Calculated properties

[r2SCAN with HSE06 band edges] rhombohedral Ba6SnNb4O18 [R-3m], Nb_Sn (remark: further charges may be stable): zero phonon line (hole capture at charge 0) = 3.80 eV, relaxation energy (hole capture at charge 0) = 0.58 eV, mean phonon energy (hole capture at charge 0) = 80 meV, lower bound on the Huang Rhys factor (hole capture at charge 0) = 7.3, emission peak if radiative (hole capture at charge 0) = 3.22 eV
[PET-OMat-S (machine-learned potential)] monoclinic CuAgMgSiSe2Te2 [C2] (remark: without LO-TO splitting): top optical phonon = 359 cm-1
[r2SCAN+rVV10] RbTlHg2Se4 [I222]: energy above hull = 10 meV/atom, cohesive energy = 2.46 eV/atom, density = 6.62 g/cm³, formation energy with spin-orbit coupling = -0.528 eV/atom
[r2SCAN+rVV10] cubic Y3Ni6Zn2 [Im-3m]: bulk modulus = 114 GPa
[DFT-r2SCAN] Cu2GaAlS4 [I-4]: net moment = 0.00 μB/atom
[PET-OMAD-S (machine-learned potential)] rhombohedral Ga7N3As4 [R3]: elastic constant C44 = 48.22 GPa, Poisson's ratio (Hill average) = 0.262, Vickers hardness (empirical estimate) = 8.404 GPa, longitudinal speed of sound in a polycrystal = 5.443 km/s, transverse speed of sound in a polycrystal = 3.092 km/s, elastic Debye temperature = 398.7 K
[DFT-HSE06] Cs2KSb2Cl9 [P-3m1]: calculated band gap = 2.91 eV
[r2SCAN+rVV10 shifted to the HSE06 gap] tetragonal AgIn3Te4 [P-4m2]: calculated onset above band gap = 0.64 eV, onset of direct absorption at 10 per μm = 1.61 eV, direct absorption at 589 nm = 15 per μm, efficiency of an ideal solar cell 0.5 μm thick by direct absorption = 8.7 %
[SCAN+rVV10] monoclinic ordered AgBSTe0.5Se0.5 [C2]: mean electron mass = 0.33 m_e
[r2SCAN+rVV10 with HSE06 band edges] RuO2(110) contact to single-layer PtS2 (remark: this method failed a lab check: a barrier's change between two contacts, against spectra): electron barrier = 1.316 eV, hole barrier = 1.335 eV
[r2SCAN+rVV10] cubic Na6BaI8 [Fm-3m]: electron density of states mass = 0.29 m_e, effective density of conduction states at 300 K = 4e+18 per cm³, distance to the next conduction band = 0.33 eV, hole mass = 2.1 m_e, hole density of states mass = 5.2 m_e, effective density of valence states at 300 K = 3e+20 per cm³
[r2SCAN+rVV10] rhombohedral Sr2PdCu [R3m]: exfoliation energy = 44.0 meV/Å², exfoliation energy = 180 meV/atom, layer states at Fermi level = 0.45 per eV per atom, layer work function = 2.83 eV, layer net moment = 0.50 μB per formula unit